Simulation summary

Crystal, Space group, Method, Remark, Result
Fe13Si2, "P-1, #2", r2SCAN meta-GGA, -, magnetic moment per formula unit 32.60 μB
BaLaIn2, "Cmmm, #65", DFT (PBE), -, magnetic moment 0.00 μB/formula unit
RbAgZrS3, "Cmcm, #63", r2SCAN meta-GGA, -, total magnetic moment 0.00 μB per formula unit
W2CrReO12, "Imm2, #44", DFT (PBEsol), -, net moment 0.45 μB/formula unit
GdTi3Ni3Sn4, "R3m, #160", r2SCAN meta-GGA, -, magnetic moment per formula unit 7.24 μB
CoPd2Se4, "C2/m, #12", r2SCAN meta-GGA, -, M_tot 0.87 μB per formula unit
Cr2MoO9, "Cmmm, #65", DFT (PBE), -, magnetic moment per formula unit 0.31 μB
VMnIrNi, "Pmmm, #47", DFT-LDA, doubtful, magnetic moment 1.48 μB per formula unit
La5Ni2Ag2In2, "Pbam, #55", DFT (PBE), -, net moment 0.00 μB/formula unit
WICl2, "Amm2, #38", HSE06 hybrid DFT, -, total magnetic moment 0.00 μB per formula unit
Nb2Al, "I4/mmm, #139", r2SCAN meta-GGA, -, net moment 0.73 μB/formula unit
Co5InRhNi, "Pm, #6", SOGGA, another spin order may be lower, total magnetic moment per formula unit 9.00 μB
NaAlI4, "Pmn2_1, #31", r2SCAN+rVV10, -, net moment per formula unit 0.00 μB
LaTa3O9, "Pnma, #62", HSE06 hybrid DFT, -, total spin moment per formula unit 0.00 μB
Nb2Sn5, "P-1, #2", r2SCAN meta-GGA, -, magnetic moment per formula unit 0.00 μB
AuAlS2, "R-3m, #166", r2SCAN meta-GGA, -, net magnetic moment 0.00 μB/formula unit
NdInO3, "R3c, #161", r2SCAN meta-GGA, 4f moments left out, total spin moment 0.00 μB/formula unit
Sr4Pd4NiP5, "Cmcm, #63", DFT (PBE), -, magnetic moment 0.00 μB/formula unit
Ta5Cr4Rh, "P4/mmm, #123", r2SCAN meta-GGA, -, total magnetic moment 1.68 μB per formula unit
Nd2O3, "Pmma, #51", r2SCAN meta-GGA, 4f moments left out, total spin moment 0.00 μB per formula unit
Mn4CoBi4, "C2/m, #12", r2SCAN meta-GGA, -, magnetic moment per formula unit 16.24 μB
Co3Pd, "Pmmn, #59", AM05, another spin order may be lower, magnetic moment per formula unit 5.57 μB
K2NaUCl6, "Fm-3m, #225", PBEsol+SOC, another spin order may be lower, total spin moment 2.57 μB/formula unit
V5SiB2, I4/mcm, DFT (PBE), -, total spin moment 0.00 μB/formula unit
AgCoCrF6, "P-31c, #163", r2SCAN+U, -, net magnetic moment 6.00 μB/formula unit
V10CoBiSb4, I422, DFT (PBE), -, total spin moment 0.38 μB/formula unit
Be4MnO5, "P2_1, #4", r2SCAN+U, -, total spin moment per formula unit 0.00 μB
BeGeAsP, "Cc, #9", r2SCAN+rVV10, -, magnetic moment per formula unit 0.00 μB
K2Y5Bi4Se2, "R-3m, #166", r2SCAN+rVV10, -, net moment per formula unit 0.00 μB
La2GaTe, R-3m, r2SCAN+rVV10, -, total magnetic moment 0.00 μB per formula unit
Sc11Co4Al9, Cmmm, r2SCAN meta-GGA, -, magnetic moment per formula unit 0.00 μB
Sc2CF2, "Cmce, #64", r2SCAN+rVV10, -, magnetic moment per formula unit 0.00 μB